[r2SCAN meta-GGA] HfZrZn3 (space group Cmcm, no. 63): bulk modulus = 118 GPa
[r2SCAN meta-GGA] Mn4Zn5Ga2 (space group P2/m): number of electrons in occupied 3d states per Mn atom = 5.7, occupied Mn 3d band center relative to the Fermi level = -2.97 eV, number of electrons in occupied 3d states per Zn atom = 10, occupied Zn 3d band center relative to the Fermi level = -7.64 eV, number of electrons in occupied 4s states per Ga atom = 1.3, occupied Ga 4s band center relative to the Fermi level = -7.26 eV
[r2SCAN meta-GGA] SrCuAl (space group C2/m, no. 12): worst-axis ρ0λ = 30.7 ×10⁻¹⁶ Ω m²
[r2SCAN meta-GGA] RbLi6NpO6 (space group R-3m, no. 166): average volume per atom = 11.1 A^3/atom
[r²SCAN+rVV10] Tl2Ag2PuSe4 (space group C2/m, no. 12): electron band mass = 5.10 m_0
[r²SCAN+U] Cu6IrO8Cl (space group Fm-3m, no. 225): magnitude of the spin contribution to the copper magnetic moment in the presence of SOC = 0.64 μ_B
[r2SCAN meta-GGA] LiPr2(CN2)2F3 (space group C2/c, no. 15) (remark: without LO-TO splitting): highest optical phonon frequency at Γ = 2096 cm-1
[HSE06 hybrid DFT] Mg2Si5N8 (space group Cc): calculated smallest direct band-gap energy Eg,dir = 4.78 eV, volumetric mass density = 2.98 g cm⁻³, energy relative to competing phases = 52 meV/atom
[r2SCAN meta-GGA] W2Ru5ZnB2 (space group P4/mbm): N(EF) including spin-orbit coupling = 0.33 per eV per atom, cohesive energy with SOC = 6.19 eV/atom
[r²SCAN+rVV10] CsZnScTe3 (space group Cmcm, no. 63): electron band mass = 0.80 m_0
[r2SCAN meta-GGA] Mg2MoO5 (space group P-1): average volume per atom = 10.9 A^3/atom
[r²SCAN with HSE06 band edges] SiO2 (space group C2221, no. 20), Cu in an interstitial position (Cu(i)): transition level ε(+2/+1) measured from the VBM = 1.07 eV, transition level ε(+2/+1) measured down from the CBM = 6.42 eV, transition level ε(+1/0) measured from the VBM = 5.38 eV, transition level ε(+1/0) measured down from the CBM = 2.11 eV, transition level ε(0/−1) measured from the VBM = 6.03 eV, transition level ε(0/−1) measured down from the CBM = 1.46 eV
[HSE06 hybrid DFT] rock-salt CdS, F-for-S substitution (F(S)): transition level ε(+1/0) measured from the VBM = 1.24 eV, transition level ε(+1/0) measured down from the CBM = 0.00 eV; vs experiment: CdS (P63mc): defect level below the conduction band 35.1 meV (for F, donor, S site)
[r2SCAN meta-GGA] InGaTeO6 (space group P-31c, no. 163): B/G = 2.10, vl = 6.60 km/s, S-wave velocity VS = 3.56 km/s, Debye-averaged speed of sound = 3.98 km/s, θD = 526 K, minimum lattice contribution to the thermal conductivity = 1.5 W/mK
[r2SCAN meta-GGA] La2ZnIrO6 (space group P21/c), (010) surface, 11.5 Å film: CBM depth below vacuum = 4.54 eV
[r²SCAN+U] Mg30AlVO32 (space group P4/mmm, no. 123): average QTAIM atomic volume of Mg = 4.5 Å^3, average QTAIM atomic volume of Al = 3.3 Å^3, average QTAIM atomic volume of V = 11.6 Å^3, average QTAIM atomic volume of O = 14.1 Å^3
[r2SCAN meta-GGA] KAsO3 (space group P-1): energy above the convex hull = 0.0 meV/atom, atomisation energy per atom = 4.12 eV/atom, volumetric mass density = 3.06 g cm⁻³
[HSE06 hybrid DFT] CsAgCrCl6 (space group C2, no. 5): largest sphere-integrated Cr moment magnitude = 2.73 μ_B, largest sphere-integrated Ag moment magnitude = 0.42 μ_B, largest sphere-integrated Cl moment magnitude = 0.12 μ_B
[r2SCAN meta-GGA] Mg2ScIn3 (space group Cmmm, no. 65): calculated band-gap energy = 0.00 eV
[r²SCAN+rVV10] non-crystalline As32Ge18S19Se31 (remark: a learned potential made the glass): gravimetric density = 4.042 g cm⁻³, Young's modulus (Y) = 20.192 GPa, mean coordination number ⟨r⟩ = 2.673, average bond length d_avg = 2.380 Å, ΔEf = -0.108 eV/atom
[r2SCAN meta-GGA] NaCaHoH6 (space group P-6): electron density-of-states effective mass = 3.1 m_0, effective density of states for electrons at room temperature = 1.3e+20 cm⁻³, energy separation between the two lowest conduction bands = 0.59 eV, effective mass of a hole (m*h) = 1.8 m_0, mdh* = 4.5 m_0, hole effective density of states (Nv) at room temperature = 2.4e+20 cm⁻³
[EAM (force field)] Ti4CoAg (space group P4/mmm, no. 123): elastic tensor component C44 = 62.59 GPa, Voigt-Reuss-Hill Poisson ratio ν_VRH = 0.353, speed of sound (longitudinal, polycrystalline) = 5.088 km/s, polycrystalline shear wave velocity = 2.424 km/s, θD^el = 317.9 K
[r2SCAN meta-GGA] Ac2AgAu3 (space group Pmm2, no. 25): density of states at the Fermi level = 0.55 per eV per atom
[r2SCAN meta-GGA] VFe5Al2 (space group I4/mmm, no. 139): unscreened Drude plasma frequency ħω_p = 4.11 eV, smallest principal Drude plasma energy ħω_p = 3.46 eV, lowest plasmon energy = 17.29 eV, percentage of solar radiation absorbed by an opaque slab = 41 %, T_vis of a 10 nm film = 17 %, width of the hyperbolic frequency range = 0.00 eV
[r2SCAN meta-GGA] InGa3As4 (space group Pmm2), +1% biaxial strain in the (010) plane: lowest zone-centre optic mode frequency (negative when imaginary) = 59.26 cm-1
[r²SCAN+rVV10] Na2CdGeSe4 (space group C2, no. 5): E_form = -0.83 eV/atom
[HSE06 hybrid DFT] α-Al2O3 (space group R-3c, no. 167), C-for-O substitution paired with a C-for-O substitution (C(O)–C(O)) (remark: C_O–C_O(-4) may not be converged; a level of C_O–C_O may be missing): binding energy of the complex (> 0 is attractive) for Fermi energy at the conduction band edge = -0.28 eV
[r2SCAN meta-GGA] KVBr6 (space group F-43m, no. 216): average volume per atom = 33.8 A^3/atom
[phonons at Γ and the response to a field (r²SCAN)] Cu3PSe3S (space group Cm, no. 8): DC dielectric constant specified in the AMSET settings = 14.3, effective polar phonon energy = 27 meV
[r2SCAN meta-GGA] C-type Y2O3, Ca-for-Y substitution paired with a Ge-for-Y substitution (Ca(Y)–Ge(Y)) (remark: some electrons of Ca_Y–Ge_Y(-3) may be the host's own; some electrons of Ge_Y(-2) may be the host's own): binding energy of the complex (> 0 is attractive) for Ca(Y)^-1 + Ge(Y)^-2 -> (Ca(Y)-Ge(Y))^-3 = -0.36 eV
[HSE06 hybrid DFT] BaMg8Al4 (space group I4/mmm, no. 139), neutral Ba self-interstitial (Ba(i)), supercell size: 52 atoms: density of electronic states g(E) within roughly 0.4 eV on either side of the Fermi level = 0.361 states/eV per atom
[r2SCAN meta-GGA] Ag2MnSnS4 (space group I-4, no. 82): average volume per atom = 23.6 A^3/atom